DFT results

W2Ru6AlGa3 (I4mm) | DFT (r2SCAN) | cell volume: 333.7 Å³ | number of formula units Z: 2
CuHg2AlSe4 (I-42m) | MACE-MPA-0 (machine-learned potential) | unit cell volume (16 atoms): 422.7 Å³
BaSrPI (R3m) | DFT (r2SCAN) | unit cell volume (hexagonal axes): 452.5 Å³ | number of atoms in the cell: 12
aluminum monofluoride (P4/nmm) | DFT (r2SCAN) | volume of the conventional unit cell: 47.76 Å³ | number of atoms in the cell: 4
Ag2CdSiSe4 (Pmn2_1) | PET-OMat-S (machine-learned potential) | unit cell volume: 423.7 Å³ | number of atoms in the cell: 16 | volume per atom: 26.48 Å³
La2PtAlSi2 (Imm2) | MACE-MPA-0 (machine-learned potential) | unit cell volume: 274.0 Å³ | number of formula units Z: 2
HfTiNb2O8 (Cm) | DFT (PBEsol) | unit-cell volume (24 atoms): 297.8 Å³ | volume per atom: 12.41 Å³
TiRu7O16 (Immm) | DFT (r2SCAN) | volume of the conventional unit cell: 505.4 Å³ | number of atoms in the cell: 48 | volume per atom: 10.53 Å³
Fe6NiRh4Ga (P2/m) | DFT (r2SCAN) | volume of the conventional unit cell: 154.8 Å³ | number of atoms in the cell: 12
KH2PO3S (Cm) | DFT (r2SCAN) | unit cell volume (Z = 2): 229.8 Å³
half-Heusler LiInSn | DFT (PBEsol) | volume of the conventional unit cell (12 atoms): 298.2 Å³
Al2NAs (Pmn2_1) | PET-MAD-S 1.6 (machine-learned potential) | conventional cell volume: 123.4 Å³ | number of formula units Z: 2 | volume per atom: 15.42 Å³